Calculated properties

Mg1 Zr3 (Pmmn, No. 59); r2SCAN meta-GGA; reflectance (450 nm) 57 %; reflectance (550 nm) 58 %; reflectance (633 nm) 58 %; reflectance (650 nm) 59 %
C1 Ga6 Zr10 (P-31m, No. 162); r2SCAN meta-GGA; reflectance (450 nm) 44 %; reflectance (550 nm) 47 %; reflectance (633 nm) 52 %; reflectance (650 nm) 52 %
Hg2 Mg1 (I4/mmm, No. 139); r2SCAN meta-GGA; reflectance (450 nm) 79 %; reflectance (550 nm) 77 %; reflectance (633 nm) 77 %; reflectance (650 nm) 77 %
Ir1 Rh6 Sc1 (Fm-3m, No. 225); r2SCAN meta-GGA; reflectance (450 nm) 68 %; reflectance (550 nm) 78 %; reflectance (633 nm) 79 %; reflectance (650 nm) 79 %